DFT results

Boltzmann equation in PBEsol run on CeTh2O6 (I4/mmm), temperature: 300 finished: mean lattice thermal conductivity in PBEsol at 300 K = 10.6 W/(m K)
Boltzmann equation in PBEsol run on Ga2UO6 (P-31m), temperature: 300 finished: mean lattice thermal conductivity in PBEsol at 300 K = 12.5 W/(m K)
Boltzmann equation in PBEsol run on chalcopyrite-type CuPN₂, temperature: 300 finished: mean lattice thermal conductivity in PBEsol at 300 K = 14.7 W/(m K)